Crystal; Symmetry; Functional; Remark; Bulk-to-shear modulus ratio; Longitudinal sound velocity [km s⁻¹]; Transverse acoustic velocity [km s⁻¹]; Mean sound velocity vm [km s⁻¹]; θD [K]; Minimal lattice thermal conductivity (k_min) [W/(m K)]
HfPd9Al2; P4/mmm; DFT-r2SCAN; metallic, and in good metals electrons carry most of the heat; 2.82; 4.96; 2.43; 2.73; 330; 0.90